Simulation summary

Formula; Symmetry; Method; Unit cell volume [Å³]; Number of atoms in the cell
Hg₁₆Be₁₆Te₃₁Se; C2; HSEsol; 3447; 128